Within r2SCAN+rVV10, In$_2$SnSe$_3$ (P2$_1$/m) is found to have a minimum In–Se interatomic distance of 2.60 angstrom and a minimum Sn–Se interatomic distance of 2.77 angstrom. Sc$_3$Ir$_2$Zn$_3$ (P$\bar{6}$2m) was studied in r²SCAN, where its minimum Sc–Ir interatomic distance equals 2.70 angstrom and its NN Zn–Zn separation equals 2.70 angstrom. Within r²SCAN, RuMo$_2$Se$_4$ (P$\bar{1}$) is found to have a minimum Ru–Se interatomic distance of 2.48 angstrom and a minimum Mo–Se interatomic distance of 2.52 angstrom. Within r2SCAN+rVV10, RbH$_2$ICl$_8$ (P$\bar{1}$) is found to have a minimum H–Cl interatomic distance of 1.30 angstrom, a minimum I–Cl interatomic distance of 2.49 angstrom and a minimum Rb–Cl interatomic distance of 3.23 angstrom. CsLiY$_2$Te$_4$ (Cmcm) was studied in r2SCAN+rVV10, where its minimum Li–Te interatomic distance equals 2.67 angstrom, its minimum Y–Te interatomic distance equals 3.06 angstrom and its minimum Cs–Te interatomic distance equals 3.64 angstrom. Within r2SCAN+rVV10, C$_{10}$H$_9$BrN$_4$S (P$\bar{1}$) is found to have a minimum C–Br interatomic distance of 1.90 angstrom. Zr$_9$W$_4$Ni (P6$_3$/mmc) was studied in r²SCAN, where its minimum Zr–Ni interatomic distance equals 2.61 angstrom, its NN W–W separation equals 2.70 angstrom and its minimum Zr–W interatomic distance equals 2.95 angstrom. Within r2SCAN+U, Eu2NiMnO6 (P21/c) is found to have a minimum Mn–O interatomic distance of 1.90 angstrom, a minimum Ni–O interatomic distance of 2.02 angstrom and a minimum Eu–O interatomic distance of 2.31 angstrom.